DFT results

- CaMgSi (calcium magnesium silicide) (P63mc): HSE (remark: doubtful: it includes the strain energy of another functional's geometry) formation energy -0.4 eV per atom
- Sc2Ru5ZnSi2 (P4/mbm): r²SCAN formation energy -0.6 eV per atom
- Pt3P4 (P1): r2SCAN+rVV10 formation energy -0.6 eV per atom
- rock salt vanadium mononitride (Fm-3m): HSEsol formation energy -1.4 eV per atom; vs expt.: formation enthalpy = -217.2 kJ/mol (298 K)
- Mn3Ge (P63/mmc): r²SCAN (remark: doubtful) formation energy -0.1 eV per atom
- Sc6IrGa3 (P21/m): r²SCAN formation energy -0.6 eV per atom
- Ni2GaAl (Fm-3m): r²SCAN formation energy -0.5 eV per atom
- SrCu2SiO4 (I-42m): r²SCAN formation energy -2.1 eV per atom
- Co3PdNi (Cmcm): MACE-MPA-0 (machine-learned potential) formation energy 0.0 eV per atom
- La3SbAsO (P21/m): r2SCAN+rVV10 formation energy -2.1 eV per atom
- Al5Sb3Se3 (Pmm2): GGA-PBEsol formation energy -0.4 eV per atom
- Ba3Sr3Zn2In (P-62m): r²SCAN formation energy -0.2 eV per atom
- NbRh5 (Cmmm): r2SCAN+SOC formation energy -0.4 eV per atom
- AgCu2PSe4 (I-42m): r²SCAN formation energy -0.2 eV per atom
- Y2NiIr3Ga4 (P-4m2): r²SCAN formation energy -0.8 eV per atom
- monoclinic gallium sesquisulfide: HSE06+D3 formation energy -0.8 eV per atom; vs expt.: formation enthalpy = -516.3 kJ/mol (298 K)